scheelite-type BaWO4(101)–Pb(001) interface | r2SCAN+rVV10 with HSE06 band edges | ΦBn: 3.00 eV
MoNi3 on a Ge(111) substrate | r2SCAN with HSE06 band edges (remark: this method failed its lab check) | ΦBn: 0.54 eV | ΦBp: 0.11 eV
WGe2 on a GaN(0001) substrate | r2SCAN with HSE06 band edges (remark: this method failed its lab check) | ΦBn: 1.17 eV | ΦBp: 1.98 eV
orthorhombic CaTi2O4(001) on a hexagonal Ca5P3O12F(10-11) substrate | r2SCAN+rVV10 with HSE06 band edges (remark: this method failed a lab check: a barrier's change between two metals on one substrate) | ΦBn: 2.15 eV | ΦBp: 5.40 eV
Re3B on ZnO(000-1) | r2SCAN with HSE06 band edges (remark: this method failed its lab check) | ΦBn: -0.18 eV | ΦBp: 2.67 eV
NiAs on GaAs(110) | r2SCAN with HSE06 band edges (remark: this method failed a lab check: a barrier's change between two contacts on one III–V crystal; this method failed a lab check: a barrier's change between two nitrides or other such compounds on Si or Ge) | ΦBn: 0.613 eV | ΦBp: 0.612 eV [experimental value: NiAs on GaAs: Schottky barrier for electrons = 0.73 eV (n-type, as-grown textured NiAs layer, from I-V)]
film of Ta0.7La0.3O1.6N0.4 on 4H-SiC | r2SCAN with hybrid band edges (remark: a learned potential made the glass; this method failed a lab check: barrier for electrons) | CBO (insulator relative to the semiconductor): -0.02 eV
Fd-3m ScNi2(100) on Fm-3m RbBr(100) | r2SCAN+rVV10 with HSE06 band edges (remark: this method failed a lab check: a barrier's change between two metals on one substrate) | ΦBn: 0.85 eV | ΦBp: 4.51 eV
orthorhombic Ag3Sn(100) on a hexagonal Li3N(11-20) substrate | r2SCAN+rVV10 with HSE06 band edges (remark: this method failed a lab check: a barrier's change between two metals on one substrate) | ΦBn: 0.57 eV | ΦBp: 1.44 eV
Pd2Ge on a Si(111) substrate | r2SCAN with HSE06 band edges | ΦBn: 0.55 eV | ΦBp: 0.57 eV
Ag on InAlP2(001) | r2SCAN with HSE06 band edges (remark: this method failed a lab check: a barrier's change between two contacts on one III–V crystal; this method failed a lab check: a barrier's change between two nitrides or other such compounds on Si or Ge) | ΦBn: 1.19 eV | ΦBp: 1.05 eV
TiN(001) on LiTaO3(10−10) (lithium niobate structure) | r2SCAN+rVV10 with HSE06 band edges | ΦBn: 0.71 eV
CoSn2 on a diamond(110) substrate | r2SCAN with HSE06 band edges (remark: this method failed its lab check) | ΦBn: 4.18 eV | ΦBp: 1.12 eV
cubic ZrN(100) on a cubic CaO(100) substrate, fit 2 | r2SCAN+rVV10 with HSE06 band edges (remark: this method failed a lab check: a barrier's change between two metals on one substrate) | ΦBn: 1.20 eV | ΦBp: 4.11 eV
Ga2O3(100) (β-gallia type)–Ir(111) interface | r2SCAN+rVV10 with HSE06 band edges | ΦBn: 0.917 eV [experimental value: Ir on Ga2O3 (β): Schottky barrier for electrons = 1.29 eV (n-type, e-beam evaporated contact, ideality factor 1.45, I-V)]
GdB6 on a 3C-SiC(001) substrate | r2SCAN with HSE06 band edges (remark: this method failed its lab check; 4f levels left out) | ΦBn: 1.05 eV | ΦBp: 1.17 eV